| Formula | Space group | System | Method | Drude plasma frequency [eV] |
|---|---|---|---|---|
| tetragonal AcTeSe | P4bm | - | r2SCAN+rVV10, from the optical spectrum | 2.44 |
| BeAs | F-43m | - | r2SCAN+rVV10, from the optical spectrum | 7.29 |
| rhombohedral HgTi2Si2N5 | R-3m | - | r2SCAN+rVV10, from the optical spectrum | 4.37 |
| orthorhombic LuPtB | Pnma | wavelength: 633, thickness: 10 | PBE, from the optical spectrum | 3.10 |